Calculated properties

[r2SCAN] VMoGeSi3 (Amm2): volume of the unit cell (Z = 2) = 161.4 Å³
[PBEsol] HfTiNbN3 (P3m1, trigonal): volume of the conventional unit cell = 62.68 Å³, number of atoms in the cell = 6
[optB88-vdW] rock-salt GeTe: unit cell volume (8 atoms) = 228.0 Å³, volume per atom = 28.49 Å³
[non-SCC DFTB (tight binding)] 21R-SiC: volume of the unit cell (hexagonal axes, 42 atoms) = 442.7 Å³
[r2SCAN] Mg2ZnP2 (P3m1, trigonal): volume of the conventional unit cell = 91.50 Å³, number of atoms in the cell = 5, volume per atom = 18.30 Å³
[r2SCAN] Tl2AgGaF6 (R-3m): unit-cell volume (hexagonal axes, Z = 6) = 1010 Å³
[PBEsol] BaCaMn4As4 (Pm) (remark: not the ground state): unit cell volume = 187.8 Å³, number of formula units Z = 1
[SevenNet-0 (machine-learned potential)] NbAs (I41md, tetragonal): cell volume = 143.9 Å³, number of atoms in the cell = 8
[PBE] ZrNiSi (P-62m, hexagonal): unit cell volume (Z = 3) = 135.9 Å³
[PET-OMat-S (machine-learned potential)] CuCrS2 (R3m): volume of the unit cell (hexagonal axes, Z = 3) = 197.4 Å³, volume per atom = 16.45 Å³
[rev-vdW-DF2] TiPtS4 (P-3m1): unit cell volume (12 atoms) = 226.6 Å³
[PBE] Cs3LuBr6 (P21/c, monoclinic): unit cell volume (20 atoms) = 903.4 Å³
[r2SCAN+rVV10] C18H14FNO2 (P-1, triclinic): volume of the unit cell = 671.0 Å³, number of formula units Z = 2, volume per atom = 9.320 Å³
[r2SCAN] Co2IrZn (P4/mmm, tetragonal): volume of the unit cell (4 atoms) = 50.59 Å³
[AM05] TaRe2 (P-3m1, trigonal): unit cell volume = 46.15 Å³, number of formula units Z = 1
[HSE06] TlCN (P4/nmm, tetragonal): unit-cell volume (6 atoms) = 128.3 Å³
[r2SCAN+rVV10] Sb2B4O8(C2O4) (P21/c): cell volume (40 atoms) = 531.6 Å³
[r2SCAN] KSr3Ge2Ta2O12 (Pn-3m, cubic): cell volume (40 atoms) = 476.8 Å³, volume per atom = 11.92 Å³
[r2SCAN] scheelite-type BaWO4: unit cell volume = 404.0 Å³, number of formula units Z = 4, volume per atom = 16.83 Å³
[PBEsol] Mg3Hg2Se5 (I-4m2): volume of the conventional unit cell = 545.4 Å³, number of formula units Z = 2
[HSE06] Ca4YScS6 (C2/m, monoclinic): unit cell volume (24 atoms) = 514.0 Å³
[MACE-MPA-0 (machine-learned potential)] MoWV4 (F-43m, cubic): cell volume V = 342.3 Å³, number of formula units Z = 4
[MACE-MPA-0 (machine-learned potential)] KScSn2O6 (Pmm2, orthorhombic): unit cell volume (Z = 1) = 140.4 Å³, volume per atom = 14.04 Å³
[SevenNet-l3i5+D3(BJ) (machine-learned potential)] TlIn3Sc4O8 (Pm, monoclinic): unit cell volume (16 atoms) = 276.5 Å³